DFT results

compound & symmetry & method & result \\
\hline
Hf$_{2}$TiS$_{4}$ & No. 12 & r2SCAN & average Bader volume of Hf 12.8 Å^3; average Bader volume of Ti 10.6 Å^3; average Bader volume of S 24.1 Å^3 \\
Cs$_{3}$NaAg$_{2}$H$_{6}$ & No. 164 & r2SCAN+SOC & spin-splitting energy ΔE (VB) 0.00 meV; spin-splitting coefficient α$_{VB}$ 0.00 eV Å; spin splitting of the conduction band 0.00 meV; linear spin-splitting coefficient of the conduction band 0.00 eV Å \\